Simulation summary

| Compound | Symmetry | System | Functional | Volume [Å³/atom] |
|---|---|---|---|---|
| Zr2SbO6 | Cc, #9 | spin polarisation off | DFT-r2SCAN | 12.3 |
| PbAlO3 | P-31m, #162 | - | MS-PBEl | 15.3 |
| GdCu2InO4 | P-3m1 | - | DFT-r2SCAN | 14.9 |
| HfAg2LiNaS4 | P-42m, #111 | - | DFT-r2SCAN | 24.8 |